First-principles data

MnPd9Cu2 [P4/mmm] / r2SCAN meta-GGA / average QTAIM charge of Mn: 0.98 e / average QTAIM charge of Pd: -0.18 e / average QTAIM charge of Cu: 0.31 e
rhombohedral Cr1 Nb1 O3 [R-3c, #167] / r2SCAN meta-GGA / density of states within about 0.2 eV of the Fermi energy: 0.457 states/eV per atom / degree of spin polarisation around EF: 92.34 % / largest local magnetic moment (spin contribution): 3.982 μB